Simulation summary

Sr4ZrN4 (P-1); HSE06 hybrid DFT; calculated bandgap energy: 1.8 eV
MnRuO4 (I41md), at 600 K; r²SCAN+U; phononic part of the thermal conductivity for heat flow along the crystallographic a axis: 11 W/m·K; κph ∥ b: 11 W/m·K; κ_lat (c axis): 15 W/m·K
Pd8Cu (I4/mmm), (110) surface, 11.5 Å film; HSE06 hybrid DFT; calculated bandgap energy: 0.0 eV
CsSbH2Cl8 (P-1); r²SCAN+rVV10; second-order elastic constant C24: 1.1 GPa; second-order elastic constant C25: -0.7 GPa; second-order elastic constant C26: 1.4 GPa; second-order elastic constant C34: -2.9 GPa; second-order elastic constant C35: -1.5 GPa; second-order elastic constant C36: -2.0 GPa
Mn2TeSe2 (Immm); r2SCAN meta-GGA; average interband contribution to Im(ε) in the 800–2500 nm range: 21
TiP3O9 (Cc); r²SCAN+U; net spin moment: 0.1 μ_B/atom
MgAg4Ga3 (C2/m); r2SCAN meta-GGA; unscreened plasma frequency: 7.74 eV; root-mean-square Fermi velocity: 11.9 ×10⁵ m/s; ρλ: 10.0 ×10⁻¹⁶ Ω m²; plasma frequency along the direction where it is lowest: 7.56 eV; maximum plasma frequency: 7.84 eV; product of resistivity and electron mean free path along the most favourable axis: 9.71 ×10⁻¹⁶ Ω m²
CuHg2GaTe3S (Cm), +2.4% biaxial strain in the (001) plane; DFT (PBEsol); lowest zone-center optical phonon frequency (negative if imaginary): 34.41 cm-1
FrNa2LiCu2P2 (C2/m), at 2 GPa; DFT (PBEsol); average volume per atom: 21 A^3/atom
SrLaGa3 (Cmcm); r2SCAN meta-GGA; E_f: -0.7 eV atom⁻¹
LaHf2N3 (P-3m1); r2SCAN meta-GGA; N(EF) with SOC: 0.23 per eV per atom; binding energy per atom relative to free atoms (SOC included): 6.89 eV atom⁻¹
pyrite-type SnO2, wavelength: 248, thickness: 2000, diameter: 50, bias: 3, gap: HSE06, bands: semilocal, shift: 1.9; AMSET (on r²SCAN's bands) (remark: with an input set by hand); electron drift mobility in the photodiode: 186.0 cm²/Vs; hole mobility in the photodiode: 4.0 cm²/Vs